Q: What does DFT-r2SCAN give for IrPS (Pca21)?
A: The volume per atom is 15.2 Å³ per atom.